Computed values

| Compound | Space group | Method | Result |
|---|---|---|---|
| AuHf2B2 | Cmmm, #65 | DFT-r2SCAN | frequency of the uppermost Hf NQR line 100 MHz |
| RuNiSr2O6 | Fm-3m, #225 | r2SCAN+U | frequency of the uppermost O NQR line 1.26 MHz |